Simulation summary

With r2SCAN+U+rVV10, we obtain for RbBiCrI<sub>6</sub> in C2, no. 5 a magnetic moment of 0.00 μB/formula unit. With r²SCAN, we obtain for cobalt disulfide in C2/m, no. 12 a magnetic moment of 0.00 μB/formula unit. With r²SCAN, we obtain for MnCo2Ga3 in P4/mmm (remark: other calculations of this phase find no net moment) a magnetic moment of 2.61 μB/formula unit. With r²SCAN, we obtain for theta-alumina a magnetic moment of 0.00 μB/formula unit. With r²SCAN, we obtain for Ni<sub>4</sub>Au<sub>2</sub>Si<sub>7</sub> in C2/m, no. 12 a magnetic moment of 0.00 μB/formula unit. Calculations on Ga4SnSb2Se in I-42m with r²SCAN yield a magnetic moment of 0.00 μB/formula unit. Calculations on RuInI<sub>6</sub> in C2, no. 5 with rev-vdW-DF2 yield a magnetic moment of 1.00 μB/formula unit. With r²SCAN, we obtain for Pb2MgUO6 in P21/c a magnetic moment of 0.00 μB/formula unit.